Calculated properties

P-type carriers in TiCaTeO6 (P-31c) was studied in r2SCAN with spin–orbit coupling (remark: The holes are so heavy that they may hop rather than move in bands, which the calculation assumes), where its maximum PF/τ at 300 K equals 17 ×10¹⁰ W/(m K² s), its maximum PF/τ at 600 K equals 18 ×10¹⁰ W/(m K² s) and its maximum PF/τ at 900 K equals 17 ×10¹⁰ W/(m K² s).
Electrons in chalcopyrite ZnSnAs2 (I-42d) was studied in r2SCAN with spin–orbit coupling (remark: The undoped crystal's own electrons and holes change the coefficient by 10 μV/K or more up to 10¹⁸ per cm³ at 900 K, and the second set's often at heavier doping and lower temperature too. Those values hang on the gap, and on giving electrons and holes the same relaxation time. r2SCAN usually makes a gap too narrow. HSE06 gives these bands a gap of 0.71 eV), where its maximum PF/τ at 300 K with a Seebeck coefficient of at least 100 μV/K in magnitude equals 0.59 ×10¹⁰ W/(m K² s).
P-type carriers in Y4Te3Se4 (C2/m) was studied in r2SCAN with spin–orbit coupling, where its maximum PF/τ at 300 K equals 16 ×10¹⁰ W/(m K² s), its maximum PF/τ at 600 K equals 23 ×10¹⁰ W/(m K² s) and its maximum PF/τ at 900 K equals 24 ×10¹⁰ W/(m K² s).
N-type carriers in calcium squarate (CaC4O4) (I41/amd) was studied in HSE06 with spin–orbit coupling, where its maximum PF/τ at 300 K equals 13 ×10¹⁰ W/(m K² s), its maximum PF/τ at 600 K equals 25 ×10¹⁰ W/(m K² s) and its maximum PF/τ at 900 K equals 29 ×10¹⁰ W/(m K² s).
Within r2SCAN with spin–orbit coupling, p-type carriers in SnBiAgS3 (P21/m) (remark: The undoped crystal's own electrons and holes change the coefficient by 10 μV/K or more up to 10¹⁸ per cm³ at 900 K, and the second set's often at heavier doping and lower temperature too. Those values hang on the gap, and on giving electrons and holes the same relaxation time. r2SCAN usually makes a gap too narrow. HSE06 gives these bands a gap of 1.23 eV) is found to have a maximum PF/τ at 300 K of 8.5 ×10¹⁰ W/(m K² s), a maximum PF/τ at 600 K of 21 ×10¹⁰ W/(m K² s) and a maximum PF/τ at 900 K of 31 ×10¹⁰ W/(m K² s).
Within r2SCAN with spin–orbit coupling, holes in Ge (P43212) (remark: The undoped crystal's own electrons and holes change the coefficient by 10 μV/K or more up to 10¹⁸ per cm³ at 600 K and up to 10¹⁹ at 900 K, and the second set's often at heavier doping and lower temperature too. Those values hang on the gap, and on giving electrons and holes the same relaxation time. r2SCAN usually makes a gap too narrow. HSE06 gives these bands a gap of 0.93 eV) is found to have a maximum PF/τ at 300 K with a Seebeck coefficient of at least 100 μV/K in magnitude of 21 ×10¹⁰ W/(m K² s).
N-type carriers in AuBa2N (R-3m) was studied in r2SCAN with spin–orbit coupling (remark: The undoped crystal's own electrons and holes change the coefficient by 10 μV/K or more up to 10¹⁸ per cm³ at 600 K and up to 10¹⁹ at 900 K, and the second set's often at heavier doping and lower temperature too. Those values hang on the gap, and on giving electrons and holes the same relaxation time. r2SCAN usually makes a gap too narrow. HSE06 gives these bands a gap of 0.93 eV), where its maximum PF/τ at 300 K equals 7.5 ×10¹⁰ W/(m K² s), its maximum PF/τ at 600 K equals 21 ×10¹⁰ W/(m K² s) and its maximum PF/τ at 900 K equals 41 ×10¹⁰ W/(m K² s).
Within HSE06 with spin–orbit coupling, electrons in SrInAlTe4 (P4/nbm) is found to have a maximum PF/τ at 300 K of 4.8 ×10¹⁰ W/(m K² s), a maximum PF/τ at 600 K of 17 ×10¹⁰ W/(m K² s) and a maximum PF/τ at 900 K of 30 ×10¹⁰ W/(m K² s).